Q: What does LDA give for a neutral Bi interstitial in BaPd2Bi3 (R-3m) (24-atom cell, from the pure elements) (remark: doubtful: it includes the strain energy of another functional's geometry)?
A: The defect formation energy is -0.1 eV.

Task: estimate the TASK result for KSrSb (P4/nmm).
Answer: median energy of the optical transitions 5.085 eV

Q: What does r²SCAN give for MgNi2P (Pnma)?
A: The theoretical band gap is 0.0 eV.

Task: estimate the HSE06 result for W3Au (Pm-3n) (+0.8% uniaxial strain along [111]).
Answer: volume 16 Å³/atom

Task: estimate the r²SCAN result for ScTi9N9 (P-1).
Answer: elastic constant (C44) 166 GPa, elastic constant (C55) 171 GPa, elastic constant (C66) 177 GPa, elastic constant (C14) -3.2 GPa, elastic constant (C15) -8.1 GPa and elastic constant (C16) 13.6 GPa

Task: estimate the r2SCAN+rVV10 and r2SCAN result for SiSb (C2/m).
Answer: strongest infrared line 230 cm-1, strongest infrared line's intensity 14.6 km/mol, total infrared intensity 49.1 km/mol and highest polar longitudinal frequency 476 cm-1

Q: What does r2SCAN+rVV10 give for a Fm-3m dysprosium dihydride (111)/Fm-3m hafnium oxide (111) stack?
A: The shortest distance across is 2.16 Å and the interface dipole is -0.54 eV.

Q: What does BEEF-vdW give for NbAg3Zn2 (P4/mmm)?
A: The density of states within about 0.2 eV of the Fermi level is 0.460 states/eV per atom.

Q: What does r2SCAN+U give for Ca2Cu(PO4)2 (C2/m)?
A: The energy of formation is -2.7 eV/atom.

Task: estimate the PBEsol+DMFT result for Hf2VW (Fm-3m).
Answer: largest lasting moment of a d shell in the paramagnet 2.381 μB and largest instantaneous moment of a d shell 2.816 μB

Task: estimate the r²SCAN result for Rb2ThF7 (C2/c).
Answer: field gradient Vzz (Rb) 3.81 ×10²¹ V/m², field gradient's asymmetry (Rb) 0.47, quadrupole coupling size (Rb) 12.3 MHz, highest NQR line (Rb) 6.36 MHz, field gradient Vzz (Th) 40.9 ×10²¹ V/m² and field gradient's asymmetry (Th) 0.82

Task: estimate the r²SCAN result for Mg4InSn4 (I4/m).
Answer: interband ε2 (3 eV) 9.0 and interband ε2 (5 eV) 1.7

Task: estimate the r²SCAN result for Ag3Sn2Si3P6 (I-43m).
Answer: shear modulus 39 GPa and Young's modulus 100 GPa

Q: What does r²SCAN give for SrAg2Si2 (I4/mmm)?
A: The field gradient Vzz (Si) is -0.10 ×10²¹ V/m² and the field gradient's asymmetry (Si) is 0.00.

Task: estimate the r²SCAN result for Ba5Y8Zn4O21 (I4/m) (at 600 K).
Answer: lattice thermal conductivity within one 100 nm grain (a) 1.6 W/(m K), lattice thermal conductivity within one 100 nm grain (b) 1.6 W/(m K) and lattice thermal conductivity within one 100 nm grain (c) 2.1 W/(m K)

When Na4PbGe2S6 (monoclinic) is measured, the density is 3.543 g/cm³ (calculated from X-ray cell).
Task: estimate the r²SCAN result for Na4PbGe2S6 (C2).
Answer: energy above hull 0.0 meV/atom, cohesive energy 3.51 eV/atom, density 3.55 g/cm³ and formation energy with spin-orbit coupling -0.985 eV/atom

Task: estimate the r²SCAN result for a Ca-on-Zr substitution adjacent to a Ta-on-Zr substitution in monoclinic zirconium dioxide (P2_1/c) (remark: the host may rearrange around Ca_Zr–Ta_Zr(+1); the host may rearrange around Ca_Zr(0)).
Answer: binding energy (positive if they attract) (Ca_Zr(0) + Ta_Zr(+1) → Ca_Zr–Ta_Zr(+1)) 0.19 eV

Q: What does r2SCAN+rVV10 give for the Ir3S8 (0001) surface (R-3)?
A: The surface energy is 1.2 J/m2.

Task: estimate the r2SCAN+D3(BJ)-ATM result for ZnSn2 (C2/m).
Answer: energy of formation 0.2 eV/atom

Task: estimate the TM result for ordered Sc4.5Al1.5N (P-3m1) (at 4 GPa).
Answer: theoretical band gap 0.0 eV

Task: estimate the r²SCAN result for a dilute Mg solute in ScAg2Al (Fm-3m) (remark: it replaces Al).
Answer: heat of solution at saturation 0.27 eV, change of volume 4.6 Å³ per solute atom and strongest binding with a neighbouring vacancy -0.09 eV

Task: estimate the PBEsol result for GdIr3B2 (P6/mmm).
Answer: phonon-limited resistivity at 300 K 42 μΩ cm

Q: What does r2SCAN and r2SCAN+rVV10 give for Ag2SiTe2Se (Cmc2_1)?
A: The highest polar longitudinal frequency is 392 cm-1.

Task: estimate the r²SCAN result for Cs8Ga11 (R-3c).
Answer: mean Bader charge (Cs) 0.65 e and mean Bader charge (Ga) -0.45 e